tetragonal LiCuAl$_5$ [P4/mmm] / DFT-r2SCAN / cell volume per atom 15.9 Å^3/atom
hexagonal AlSn [P6$_3$/mmc] / DFT-PBE / cell volume per atom 24.2 Å^3/atom